First-principles data

HSE06 gives Ti2PtAl3 [R-3m] a lowest optical phonon at the zone centre (negative if imaginary) of 87.12 cm⁻¹.
WC gives fluorite-type CrO2 [Fm-3m] a lowest optical phonon at the zone centre (negative if imaginary) of 385.4 cm⁻¹.